Q: What does HSE06 give for Ac3Re2O10 (C2/m)?
A: The largest sphere-integrated Re moment magnitude is 0.17 Bohr magnetons.